{"compound": "CrPt₁₂Rh₃", "space_group": "P4/mmm", "method": "r²SCAN", "magnetization M [μ_B/atom]": 0.14}
{"compound": "ordered Hf₀.₅Ti₀.₅Rh₃", "space_group": "P4/mmm", "system": "ε_biax = -2.4% in the (001) plane", "method": "r²SCAN", "average volume per atom [Å³ per atom]": 14.2}
{"compound": "CsGaS₂", "space_group": "R3̄m", "system": "lattice fixed to that of CsScS₂", "method": "r²SCAN", "lowest zone-center optical phonon frequency (negative if imaginary) [cm-1]": 46.10, "relative permittivity ε_r (electronic contribution, averaged over directions)": 5.851, "n_∞ (orientational average)": 2.419}
{"compound": "SrFeAlO4", "space_group": "I-4", "method": "r2SCAN+U", "density of states effective mass for electrons [m₀]": 39, "N_c at 300 K [cm^-3]": 6.2e+21, "energy of the next same-spin conduction band above the lowest conduction band [eV]": 0.14, "hole effective mass [m₀]": 21, "DOS effective mass m*_DOS (holes) [m₀]": 19, "valence band effective density of states N_v at 300 K [cm^-3]": 2e+21}
{"compound": "OSc₄", "space_group": "Cmce", "method": "r²SCAN", "principal plasma energy ratio ħω_p,mid/ħω_p,max": 0.86, "flat-surface absorptance averaged over the solar spectrum [%]": 51, "daylight transmittance at a film thickness of 10 nm [%]": 34, "localized surface plasmon resonance quality factor −ε_1/ε_2 at 633 nm": 0.00, "spectral reflectance at 633 nm [%]": 49, "633 nm reflectivity contrast between light polarizations [points]": 5}
{"compound": "FeIrSi", "space_group": "Pnma", "method": "r2SCAN + spin-orbit coupling", "iridium orbital moment m_orb for S ∥ c [μ_B]": 0.012}
{"compound": "CaGeIn", "space_group": "C2/m", "method": "r²SCAN", "elastic stiffness constant C11 [GPa]": 86.2, "elastic stiffness constant C12 [GPa]": 24.6, "elastic stiffness constant C13 [GPa]": 33.7, "elastic stiffness constant C22 [GPa]": 99.9, "elastic stiffness constant C23 [GPa]": 39.7, "elastic stiffness constant C33 [GPa]": 64.6}
{"compound": "Al₂BaH₈", "space_group": "R3̄m", "system": "(112̄0)-oriented surface", "method": "r²SCAN", "E_surf [J/m^2]": 0.17}
{"compound": "CdHg₂MgTe₄", "space_group": "I4̄", "method": "HSE06", "ΔE_f [eV atom⁻¹]": -0.54}
{"compound": "Cd2SiTe4", "space_group": "I-42m", "system": "(301) surface", "method": "r²SCAN", "E_surf [J/m^2]": 0.26}
{"compound": "CuNa₂S₃Sb", "space_group": "P2₁/c", "method": "r²SCAN", "average vibrational frequency of the sodium atoms [cm-1]": 137, "average vibrational frequency of the copper atoms [cm-1]": 115, "average vibrational frequency of the antimony atoms [cm-1]": 127, "average vibrational frequency of the sulfur atoms [cm-1]": 216}
{"compound": "bcc F₆S", "space_group": "Im3̄m", "system": "P = 2 GPa", "method": "MACE-MPA-0+D3(BJ) (machine-learned potential)", "lowest zone-center optical phonon frequency (negative if imaginary) [cm-1]": -57.90}
{"compound": "interface of Ga₀.₈₇₅In₀.₁₂₅N with GaN (substrate: GaN(0001))", "method": "HSE06 + spin-orbit coupling", "CBO (GaN relative to Ga0.875In0.125N) [eV]": 0.340, "theoretical band gap of Ga0.875In0.125N [eV]": 2.75, "theoretical band gap of GaN [eV]": 3.22}
{"compound": "Sc5SeS4", "space_group": "R-3m", "method": "r²SCAN", "ΔE_f [eV atom⁻¹]": -2.05}
{"compound": "Rb3La3PaSe8", "space_group": "R-3m", "method": "r2SCAN+rVV10", "Pa–Se nearest-neighbor distance [angstrom]": 2.89, "La–Se nearest-neighbor distance [angstrom]": 3.01, "Rb–Se nearest-neighbor distance [angstrom]": 3.46}
{"compound": "ErIn₃Te₆Y₂", "space_group": "C2/m", "method": "HSE06", "remark": "4f levels left out", "theoretical band gap [eV]": 0.22}
{"compound": "orthorhombic BiVO₄(010) on BaMg₂P₂(0001)", "method": "r2SCAN+rVV10 with HSE06 band edges", "VBO (BiVO₄ relative to BaMg₂P₂) [eV]": -2.82}
{"compound": "C14H11Br2N3O2", "space_group": "P-1", "method": "HSE06", "theoretical lowest direct bandgap [eV]": 3.53, "theoretical band-gap energy (incl. SOC) [eV]": 3.52}
{"compound": "CdMgSTe₃Zn₂", "space_group": "Cm", "method": "LDA", "hole effective mass m_h* harmonically averaged over directions [m₀]": 0.225, "E_mix (ref. MgCdZn₂S₄ and MgCdZn₂Te₄, both P4̄2m) [meV per atom]": 35.48}
{"compound": "C₃CsMnN₃", "space_group": "Fm3̄m", "system": "temperature: 300 K", "method": "r²SCAN", "percentage ratio of third-order to harmonic forces under classical thermal sampling": 15}
{"compound": "Mo3S4Se2", "space_group": "Cm", "system": "at 4 GPa", "method": "r2SCAN+D3(BJ)", "hole effective mass m_h* harmonically averaged over directions [m₀]": 0.634}
{"compound": "PuTe₆Th₂Tl₃", "space_group": "C2/m", "method": "r2SCAN+rVV10", "thorium site moment [μ_B]": 0.22, "plutonium site moment [μ_B]": 5.40}
{"compound": "CdF₂(110) on trigonal SiO₂(101̄0)", "method": "r2SCAN+rVV10 with HSE06 band edges", "VBO (CdF₂ relative to SiO₂) [eV]": -1.87, "CBO (CdF₂ relative to SiO₂) [eV]": -4.51}
{"compound": "matlockite-type SrClF", "space_group": "P4/nmm", "system": "holes", "method": "HSE06 + spin-orbit coupling", "S at carrier concentration 1e+18 cm⁻³ and T = 900 K [μV/K]": 878, "S at carrier concentration 1e+19 cm⁻³ and T = 900 K [μV/K]": 680, "S at carrier concentration 1e+20 cm⁻³ and T = 900 K [μV/K]": 482, "S at carrier concentration 1e+21 cm⁻³ and T = 900 K [μV/K]": 287}
{"compound": "LaAg3Ga", "space_group": "Cm", "method": "r²SCAN", "elastic stiffness constant C44 [GPa]": 4.6, "elastic stiffness constant C55 [GPa]": 31.9, "elastic stiffness constant C66 [GPa]": 38.5, "elastic stiffness constant C15 [GPa]": -7.4, "elastic stiffness constant C25 [GPa]": 6.5, "elastic stiffness constant C35 [GPa]": 16.9}
{"compound": "O₂PbPd", "space_group": "Imma", "system": "mobile electrons", "method": "HSE06 + spin-orbit coupling", "maximum PF/τ at 300 K [×10¹⁰ W/(m K² s)]": 11, "maximum PF/τ at 600 K [×10¹⁰ W/(m K² s)]": 31, "maximum PF/τ at 900 K [×10¹⁰ W/(m K² s)]": 53}
{"compound": "Bi₃Cs₃SSe₃Te₂", "space_group": "Cm", "method": "HSE06", "average volume per atom [Å³ per atom]": 36.0}
{"compound": "AlP₃Sr₃", "space_group": "Cmce", "system": "phosphorus-site vacancy (V_P), Wyckoff position 16g (0.16, 0.2, 0.62)", "method": "HSE06", "remark": "further charges may be stable", "(3+/2+) defect level above the top of the valence band [eV]": 0.23, "(3+/2+) defect level below the bottom of the conduction band [eV]": 1.57, "(2+/+) defect level above the top of the valence band [eV]": 0.71, "(2+/+) defect level below the bottom of the conduction band [eV]": 1.08}
{"compound": "CaCsInS₃", "space_group": "Cmcm", "method": "vdW-DF3-opt2", "theoretical band gap [eV]": 1.88}
{"compound": "CsAlW2O8", "space_group": "R-3m", "method": "r²SCAN", "high-frequency dielectric constant ε_∞ (r2SCAN)": 2.55}
{"compound": "C₂Ga₂Ta₃V", "space_group": "P3m1", "method": "r²SCAN", "4p-projected electron count per Ga site in the occupied bands": 2.2, "occupied Ga 4p band centre relative to E_F [eV]": -3.50, "2p-projected electron count per C site in the occupied bands": 3.3, "occupied C 2p band centre relative to E_F [eV]": -5.14}
{"compound": "CrMnPt₂", "space_group": "Pmmm", "method": "r²SCAN", "(ρλ)_max (worst transport axis) [×10⁻¹⁶ Ω m²]": 17.1}